Task: estimate the PET-OMat-S (machine-learned potential) result for HfVTiN3 (P3m1).
Answer: cell volume (Z = 1) 60.74 Å³

Q: What does SevenNet-0 (machine-learned potential) give for WCoGe (P-62m)?
A: The cell volume is 121.9 Å³ and the number of formula units Z is 3.

Task: estimate the GGA-PBEsol result for VCr5Co4 (P4/mmm).
Answer: cell volume (Z = 1) 112.1 Å³

Q: What does PBEsol+D3 give for Bi2Te3 (Imm2)?
A: The cell volume (Z = 2) is 333.6 Å³.

Task: estimate the r²SCAN result for Cs2Mn2PN (P4mm).
Answer: cell volume (Z = 1) 180.3 Å³

Task: estimate the GGA-PBEsol result for 2H-Ge.
Answer: cell volume (4 atoms) 91.16 Å³

Task: estimate the HSE result for BaMgCu2 (R-3m).
Answer: cell volume (hexagonal axes) 307.0 Å³, number of formula units Z 3 and volume per atom 25.59 Å³

Q: What does r²SCAN give for Rh5Pt2 (I4/mmm)?
A: The cell volume is 198.4 Å³, the number of atoms in the cell is 14 and the volume per atom is 14.17 Å³.

Q: What does TM give for Nb2N (P63/mmc)?
A: The cell volume (6 atoms) is 80.86 Å³.

Task: estimate the GGA-PBEsol result for Y4CoIrPd (P2/m).
Answer: cell volume 302.6 Å³ and number of formula units Z 2

Task: estimate the SevenNet-0 (machine-learned potential) result for Nd2Bi3SbO8I2 (I4mm).
Answer: cell volume 620.2 Å³ and number of atoms in the cell 32

Task: estimate the LDA result for CoRuSi4 (P4/mmm).
Answer: cell volume 79.79 Å³, number of formula units Z 1 and volume per atom 13.30 Å³

Task: estimate the r²SCAN result for YCoRu (Imma).
Answer: cell volume (Z = 4) 201.1 Å³ and volume per atom 16.76 Å³

Task: estimate the r2SCAN+rVV10 result for Be2AlPN4 (Pmn21).
Answer: cell volume 133.8 Å³ and number of atoms in the cell 16

Q: What does AM05 give for CdSe (R3m)?
A: The cell volume (hexagonal axes, Z = 15) is 856.6 Å³.

Task: estimate the GGA-PBEsol result for PbInGaO4 (Imma).
Answer: cell volume (28 atoms) 384.1 Å³ and volume per atom 13.72 Å³

Q: What does GGA-PBEsol give for YBa2Cu3O7 (Pmmm)?
A: The cell volume (13 atoms) is 168.4 Å³.

Q: What does GGA-PBEsol give for Ca3V2O8 (C2/m)?
A: The cell volume (26 atoms) is 334.0 Å³.

Q: What does PBE+D3(BJ) give for SbSI (Pnma)?
A: The cell volume is 345.6 Å³ and the number of formula units Z is 4.

Task: estimate the r²SCAN result for Rb2CuPo2 (Ibam).
Answer: cell volume (Z = 4) 806.8 Å³

Q: What does GGA-PBEsol give for Ca2ReRh3 (R-3m)?
A: The cell volume (hexagonal axes, 18 atoms) is 315.1 Å³.

Q: What does HSE give for K4Ag2Au2SeS3 (Imm2)?
A: The cell volume is 627.9 Å³ and the number of formula units Z is 2.

Q: What does r2SCAN+U give for Li4Mn3Ti2O10 (P-1)?
A: The cell volume is 192.1 Å³, the number of formula units Z is 1 and the volume per atom is 10.11 Å³.

Q: What does AM05 give for Hf3TiCN3 (Pm-3m)?
A: The cell volume (8 atoms) is 89.78 Å³ and the volume per atom is 11.22 Å³.

Q: What does rSCAN give for AlIn3N4 (P-43m)?
A: The cell volume is 112.8 Å³ and the number of atoms in the cell is 8.

Q: What does GGA-PBE give for Mg2VB6 (R-3m)?
A: The cell volume (hexagonal axes, 27 atoms) is 242.5 Å³.

Q: What does r2SCAN+rVV10+SOC give for ZnIn2GeN4 (I-42m)?
A: The cell volume (16 atoms) is 212.4 Å³.

Task: estimate the MACE-MPA-0 (machine-learned potential) result for V5Ga (P2/m).
Answer: cell volume 80.99 Å³ and number of atoms in the cell 6

Q: What does r2SCAN+U+rVV10 give for FePdSbO5 (P21)?
A: The cell volume (Z = 8) is 725.8 Å³.

Q: What does r²SCAN give for Sr2ZrGeO6 (I4/m)?
A: The cell volume (20 atoms) is 248.4 Å³.

Task: estimate the r2SCAN+U+rVV10 result for BaCu2MnCl8 (C2/m).
Answer: cell volume 609.6 Å³, number of atoms in the cell 24 and volume per atom 25.40 Å³

Q: What does r²SCAN give for double perovskite Ba2LuRuO6?
A: The cell volume (40 atoms) is 568.0 Å³.